Computed values

Within DFT-PBEsol, Mg2Rh3Sb (R-3m, rhombohedral) is found to have a rigidity modulus of 59 GPa and a modulus of elasticity in tension of 155 GPa.

thortveitite-type zinc diphosphate was studied in DFT-r2SCAN (remark: elastically unstable), where its elastic stiffness constant C11 equals 219 GPa, its elastic stiffness constant C12 equals 73.7 GPa, its elastic stiffness constant C13 equals 101 GPa, its elastic stiffness constant C22 equals 239 GPa, its elastic stiffness constant C23 equals 133 GPa and its elastic stiffness constant C33 equals 234 GPa.

CsCl-type PrMg was studied in DFT-r2SCAN, where its rigidity modulus equals 23.0 GPa, its modulus of elasticity in tension equals 57.3 GPa, its Poisson's coefficient ν equals 0.25, its ρ_calc equals 4.54 g/cc, its bulk modulus under hydrostatic loading equals 37.6 GPa and its universal anisotropic index equals 2.3.

Within r2SCAN shifted to the HSE06 gap, Na3Pa2NbN6 (C2/m, monoclinic) is found to have a n(589 nm, E ⊥ ab) of 2.34, a RI at 589 nm (along a) of 3.07 and a real part of the refractive index for E ∥ b at 589 nm of 3.07.